{"compound": "In4GaSb2As3", "space_group": "Cm", "system": "-1% biaxial strain in the (100) plane", "method": "r2SCAN", "maximum distance from Sb to its first-shell neighbors [angstrom]": 2.822, "ε⊥ (normal to the (100) plane) [%]": 0.683}